r²SCAN linear response, mean field gives barium nickel fluoride (BaNiF4) (No. 36) a mean-field T_N from linear-response exchange constants of 173 K.

mBJ predicts that rhombohedral LaOF (R-3m) has a calculated band gap of 5.0 eV.